{"formula": "Ca8Rh2Pt", "sg": "Cm", "xc": "DFT-r2SCAN", "density of states at the Fermi level [per eV per atom]": 0.62}
{"formula": "BaNi2As4", "sg": "Immm", "xc": "DFT-r2SCAN", "volume-normalised absorption cross-section of a small spherical particle in water over 400–700 nm [μm²/μm³]": 19, "volume-normalised absorption cross-section of a small spherical particle in water over 700–1350 nm [μm²/μm³]": 5.4}